{"compound": "Ga3 Ge1 Pd2 Y3", "space_group": "P6̄2m", "method": "GGA-PBEsol", "volume of the unit cell [Å³]": 175.5, "number of formula units Z": 1, "volume per atom [Å³]": 19.50}
{"compound": "Hf7Ru", "space_group": "I4/mmm", "method": "r²SCAN", "volume of the unit cell [Å³]": 328.5, "number of atoms in the cell": 16}